DFT results

YTaGe [No. 129] by GGA-PBEsol -> volume of the conventional unit cell 123.1 Å³, number of atoms in the cell 6
Ba3Ca3CdAu4 [No. 8] by PET-MAD-S 1.6 (machine-learned potential) -> cell volume V 687.7 Å³, number of formula units Z 2, volume per atom 31.26 Å³